Computed values

compound & system & functional & remark & result \\
\hline
a-SiO$_2$ & Sn$_{Si}$ & HSE06 & this method failed its lab check; a learned potential made the glass; HSE06 spreads holes too much in silica & SD of the (+1/0) level above E$_V$ over sites 0.28 eV; SD of the (0/-1) level above E$_V$ over sites 0.17 eV; SD of the (-1/-2) level above E$_V$ over sites 0.42 eV; SD of the (0/-2) level above E$_V$ over sites 0.22 eV \\
amorphous TiO2 & interstitial Cu & HSE06 & this method failed its lab check; a learned potential made the glass & SD of the (+3/+2) level above E$_V$ over sites 0.15 eV; SD of the (+2/+1) level above E$_V$ over sites 0.15 eV \\
a-TeO$_2$ & Cu$_{i}$ & HSE06 & this method failed its lab check; a learned potential made the glass & SD of the (+2/+1) level above E$_V$ over sites 0.17 eV; SD of the (+1/0) level above E$_V$ over sites 0.27 eV; SD of the (0/-1) level above E$_V$ over sites 0.28 eV; SD of the (+1/-1) level above E$_V$ over sites 0.10 eV \\